{"compound": "FeY8", "space_group": "P-62m", "method": "PBEsol+SOC", "remark": "another spin order may be lower", "magnetic moment [μB per formula unit]": 1.15}
{"compound": "In4SeS3", "space_group": "Pmn21", "method": "r2SCAN+rVV10", "magnetic moment [μB/formula unit]": 0.00}
{"compound": "AlBiO3", "space_group": "Pcca", "method": "HSE", "total magnetic moment [μB/formula unit]": 0.00}
{"compound": "fct PtFe", "method": "LDA", "net moment [μB/formula unit]": 3.27}
{"compound": "CaY2H6", "space_group": "Immm", "method": "r2SCANh", "total spin moment per formula unit [μB]": 0.00}
{"compound": "FeBaTeO6", "space_group": "P312", "method": "r²SCAN", "remark": "doubtful", "magnetic moment [μB/formula unit]": 4.00}
{"compound": "Lu2CuS2O14Te2", "space_group": "P-1", "method": "r²SCAN", "total spin moment per formula unit [μB]": 0.00}
{"compound": "PuLiRbO3", "space_group": "P21/m", "method": "r2SCAN+U", "magnetic moment [μB per formula unit]": 4.00}